Simulation summary

We ran r²SCAN+U on CoCuO7P2 (space group P1, No. 1) and found that its volumetric mass density is 4.08 g/cm3 and its energy relative to competing phases is 13 meV/atom.
When antifluorite magnesium stannide (space group Fm-3m, No. 225) (-1% biaxial strain in the (001) plane) is calculated with PBEsol, the volumetric mass density is 3.666 g/cm3, the mean nearest-neighbour (NN) spacing is 2.909 Å, the min. Mg–1NN distance is 2.909 Å, the longest Mg–X distance (X = first-shell neighbor) is 2.909 Å and the out-of-plane strain ε_⊥ for the (001) orientation is 0.740 %. Experiment gives unstrained Mg2Sn (Fm-3m) a density of 3.53 g/cm³ (298 K).
We ran PBEsol on BaMgIn3 (space group I-4m2) and found that its volumetric mass density is 5.89 g/cm3 and its total DOS at the Fermi energy is 0.33 per eV per atom.
When La3Li3Sb4 (space group I-43d, No. 220) is calculated with r²SCAN, the volumetric mass density is 6.02 g/cm3, the energy relative to competing phases is 190 meV/atom and the cohesive energy is 3.72 eV per atom.
When CaSiP (space group Cmcm) is calculated with r²SCAN, the volumetric mass density is 2.40 g/cm3, the energy relative to competing phases is 180 meV/atom, the cohesive energy is 4.12 eV per atom and the total DOS at the Fermi energy is 0.20 per eV per atom.
We ran r²SCAN+U on CrWMo2O6 (space group R3) and found that its volumetric mass density is 7.62 g/cm3 and its energy relative to competing phases is 89 meV/atom.
When Ra3BiBO3 (space group P63/mmc) is calculated with r²SCAN+rVV10, the volumetric mass density is 7.31 g/cm3 and the cohesive energy is 5.21 eV per atom.
When Li3Sb2Sc (space group P-3m1, No. 164) is calculated with r²SCAN, the volumetric mass density is 4.33 g/cm3, the energy relative to competing phases is 11 meV/atom, the cohesive energy is 3.16 eV per atom and the total DOS at the Fermi energy is 0.06 per eV per atom.
We ran r²SCAN+U on V2F7 (space group C2/c) and found that its volumetric mass density is 3.02 g/cm3.
When ordered MoTe1.5S0.5 (space group Cm, No. 8) is calculated with r²SCAN+D4, the volumetric mass density is 6.83 g/cm3, the energy relative to competing phases is 112 meV/atom and the total DOS at the Fermi energy is 0.18 per eV per atom.
We ran r²SCAN+U on Li4Mn3O8 (space group R-3m, No. 166) and found that its volumetric mass density is 3.85 g/cm3 and its energy relative to competing phases is 45 meV/atom.
We ran r²SCAN on CdSeO3 (cadmium selenite) (space group Pnma, No. 62) and found that its volumetric mass density is 5.83 g/cm3, its energy relative to competing phases is -57 meV/atom and its cohesive energy is 3.54 eV per atom.